Calculations on Co₄SiO₈ (F4̄3m, no. 216) with r2SCAN+U yield a density of 5.38 g/cm³ and an energy above competing phases of 142 meV/atom.
Calculations on C₈H₉NSe (P1̄, no. 2) (under 0.5 GPa pressure) with r2SCAN+D3(BJ) yield a lattice constant a of 6.230 Å, a lattice constant b of 7.878 Å, a lattice constant c of 8.155 Å, a density of 1.766 g/cm³, a mean distance to the nearest neighbour of 1.150 Å and a shortest distance from C to its first shell of neighbours of 1.082 Å.
With DFT-PBEsol, we obtain for La₄Se₅S (Pm, no. 6) a volume of 28.8 Å³ per atom.
Calculations on Pt₄Fe₃Nb₂ (C2/m, no. 12) with DFT-r2SCAN yield a field gradient Vzz (Nb) of 1.65 ×10²¹ V/m², a field gradient's asymmetry (Nb) of 0.74, a quadrupole coupling size (Nb) of 12.7 MHz and a highest NQR line (Nb) of 2.03 MHz.
With DFT-HSE06, we obtain for SnInCu₂ (Pmmn, no. 59) a density of states within about 0.2 eV of the Fermi level of 0.288 states/eV per atom.
With DFT-r2SCAN, we obtain for Cs₂RbTa₃O₁₂B₂ (Amm2, no. 38) a density of 6.70 g/cm³, an energy above competing phases of 28 meV/atom and a cohesive energy of 6.43 eV/atom.
With r2SCAN+rVV10, we obtain for In₂PtPd₃Te₆ (P3̄m1, no. 164) a plasma frequency of 3.31 eV, a rms Fermi velocity of 5.52 ×10⁵ m/s, a resistivity times mean free path of 27.2 ×10⁻¹⁶ Ω m², a lowest plasma frequency of 3.00 eV, a highest plasma frequency of 3.46 eV and a resistivity times mean free path along best axis of 25.8 ×10⁻¹⁶ Ω m².
With r2SCAN+rVV10, we obtain for the Pd₂Si(112̄1)/WC(112̄0) interface a work of separation of 3.51 J/m², a shortest distance across of 1.88 Å and a contact potential of 0.24 eV.
With DFT-r2SCAN, we obtain for CuDyEuS₃ (Pnma, no. 62) (remark: 4f levels left out; 4f moments left out) a gap slope with pressure of -10.9 meV/GPa, a calculated gap slope with log volume of 0.66 eV, a calculated least direct gap slope with log volume of 0.65 eV, a log moment slope with log volume of 0.04 and a hydrostatic bulk modulus of 60.6 GPa.
Calculations on AmLiCs₂Br₆ (Fm3̄m, no. 225) with r2SCAN+rVV10 yield an energy above hull of 0.0 meV/atom, a cohesive energy of 3.43 eV/atom, a density of 4.88 g/cm³ and a formation energy with spin-orbit coupling of -1.966 eV/atom.
With r2SCAN+rVV10, we obtain for InGdBa₃S₆ (R3̄c, no. 167) a calculated least direct gap of 2.95 eV.
With DFT-r2SCAN, we obtain for ZrS (I4₁md, no. 109) a calculated least direct gap of 0.20 eV.